Computed values

According to LDA, InAlAsSb (Pmm2, no. 25) has a cell volume V of 110.1 Å³ and a number of formula units Z of 1.
According to r2SCAN+D3(BJ), SnIBr$_{2}$ (C2/m, no. 12) has a conventional cell volume (16 atoms) of 686.7 Å³.